crystal, symmetry, theory, result
rhombohedral ScZrPSe, R3m, rev-vdW-DF2, "volume of the unit cell (hexagonal axes, Z = 3) 234.7 Å³"
YScAlN3, Imm2, BLYP, volume of the unit cell (Z = 2) 145.2 Å³; volume per atom 12.10 Å³
trigonal AlB3N2P2, P3m1, DFT (PBEsol), volume of the unit cell 79.49 Å³; number of atoms in the cell 8
monoclinic Na6Ni5Ag2O10, Cm, PBE+U, volume of the unit cell (46 atoms) 637.6 Å³
monoclinic Ga2Te2Se, Cm, vdW-DF2, volume of the unit cell 683.8 Å³; number of formula units Z 4; volume per atom 34.19 Å³
monoclinic K2Cu2CrTe4, C2/m, DFT (r2SCAN), volume of the unit cell (Z = 2) 492.1 Å³; volume per atom 27.34 Å³
cubic KCuCl3, Pm-3m, LAK, volume of the unit cell (5 atoms) 113.6 Å³
BaMnCl5, P4/mmm, r2SCAN+U, volume of the unit cell 209.0 Å³; number of atoms in the cell 7
monoclinic MoSSe, Cm, PBE+D3(BJ), volume of the unit cell (24 atoms) 444.3 Å³
ThSnS3, P21/m, hybrid DFT (HSE06), volume of the unit cell (10 atoms) 251.0 Å³
In2GaAlP4, Fmm2, PET-OMat-S+D3(BJ) (machine-learned potential), volume of the unit cell 1452 Å³; number of formula units Z 8; volume per atom 22.69 Å³
Na2CdGe2Se6, Cc, OFR2, volume of the unit cell (44 atoms) 1184 Å³; volume per atom 26.90 Å³
cubic Zn5NiSe8, F-43m, PET-OMat-S (machine-learned potential), volume of the unit cell 1194 Å³; number of formula units Z 4
rhombohedral Ca2MgGa3, R-3m, r2SCAN+D3(BJ)-ATM, "volume of the unit cell (hexagonal axes, Z = 3) 383.6 Å³"
orthorhombic NiSi, Pmmn, WC, volume of the unit cell (Z = 2) 45.71 Å³
Na2OsZnC6N6, Fm-3m, DFT-LDA, volume of the unit cell (64 atoms) 1141 Å³